Calculated properties

Y5BiTe5 (C2/m) / r²SCAN+rVV10 / unscreened Drude plasma frequency ħω_p: 3.37 eV / lowest bare plasma energy over all polarisations: 2.98 eV / lowest bulk plasmon energy: 1.25 eV / width Δ(ħω) of the transparency band above the plasmon: 0.37 eV / solar absorptance of an opaque sample: 65 % / light transmittance τv of a 10 nm layer: 60 %
LiSrSnN (I4mm) / r²SCAN / unscreened Drude plasma frequency ħω_p: 4.36 eV / lowest bare plasma energy over all polarisations: 1.52 eV / lowest bulk plasmon energy: 2.13 eV / width Δ(ħω) of the transparency band above the plasmon: 0.00 eV / solar absorptance of an opaque sample: 50 % / light transmittance τv of a 10 nm layer: 61 %
Y2PdAu3Al4 (P-4m2) / r²SCAN / unscreened Drude plasma frequency ħω_p: 5.09 eV / lowest bare plasma energy over all polarisations: 3.80 eV / lowest bulk plasmon energy: 12.60 eV / negative of the ratio of the real to the imaginary part of the permittivity at 633 nm: 0.57 / solar absorptance of an opaque sample: 36 % / light transmittance τv of a 10 nm layer: 41 %
CaPd4Sn6 (I-42m) / r²SCAN / unscreened Drude plasma frequency ħω_p: 3.88 eV / lowest bare plasma energy over all polarisations: 3.09 eV / lowest bulk plasmon energy: 12.74 eV / negative of the ratio of the real to the imaginary part of the permittivity at 633 nm: 0.20 / solar absorptance of an opaque sample: 36 % / light transmittance τv of a 10 nm layer: 25 %
Sc5CuAg4 (P4/mmm) / r²SCAN / unscreened Drude plasma frequency ħω_p: 4.92 eV / lowest bare plasma energy over all polarisations: 4.63 eV / lowest bulk plasmon energy: 11.34 eV / negative of the ratio of the real to the imaginary part of the permittivity at 633 nm: 0.35 / solar absorptance of an opaque sample: 41 % / light transmittance τv of a 10 nm layer: 53 %
BaMg4Ag (Pmma) / r²SCAN / unscreened Drude plasma frequency ħω_p: 3.98 eV / lowest bare plasma energy over all polarisations: 2.46 eV / lowest bulk plasmon energy: 8.93 eV / negative of the ratio of the real to the imaginary part of the permittivity at 633 nm: 0.71 / solar absorptance of an opaque sample: 29 % / light transmittance τv of a 10 nm layer: 28 %
LaNiAgSi2 (P4/nmm) / r²SCAN / unscreened Drude plasma frequency ħω_p: 4.52 eV / lowest bare plasma energy over all polarisations: 2.91 eV / lowest bulk plasmon energy: 14.90 eV / negative of the ratio of the real to the imaginary part of the permittivity at 633 nm: 0.00 / solar absorptance of an opaque sample: 46 % / light transmittance τv of a 10 nm layer: 32 %
Li2MgTl (Fm-3m) / r²SCAN / unscreened Drude plasma frequency ħω_p: 6.78 eV / lowest bulk plasmon energy: 10.56 eV / solar absorptance of an opaque sample: 29 % / light transmittance τv of a 10 nm layer: 13 % / ⟨ε2^inter⟩ (800–2500 nm): 15
Hf3Zn4Ga2 (C2/m) / r²SCAN / unscreened Drude plasma frequency ħω_p: 4.14 eV / lowest bare plasma energy over all polarisations: 3.44 eV / lowest bulk plasmon energy: 15.90 eV / solar absorptance of an opaque sample: 49 % / light transmittance τv of a 10 nm layer: 26 % / hyperbolic spectral bandwidth Δ(ħω): 0.00 eV
YMgCuZn (F-43m) / r²SCAN / unscreened Drude plasma frequency ħω_p: 5.00 eV / lowest bulk plasmon energy: 12.63 eV / negative of the ratio of the real to the imaginary part of the permittivity at 633 nm: 0.72 / solar absorptance of an opaque sample: 41 % / light transmittance τv of a 10 nm layer: 53 % / ⟨ε2^inter⟩ (800–2500 nm): 31
CaHfAs2 (R-3m) / r²SCAN / unscreened Drude plasma frequency ħω_p: 2.04 eV / lowest bare plasma energy over all polarisations: 1.73 eV / lowest bulk plasmon energy: 17.21 eV / solar absorptance of an opaque sample: 58 % / light transmittance τv of a 10 nm layer: 35 % / hyperbolic spectral bandwidth Δ(ħω): 0.00 eV
BaPdZnIn2 (P4/nmm) / r²SCAN / unscreened Drude plasma frequency ħω_p: 4.27 eV / lowest bare plasma energy over all polarisations: 2.66 eV / lowest bulk plasmon energy: 10.43 eV / negative of the ratio of the real to the imaginary part of the permittivity at 633 nm: 0.94 / solar absorptance of an opaque sample: 33 % / light transmittance τv of a 10 nm layer: 38 %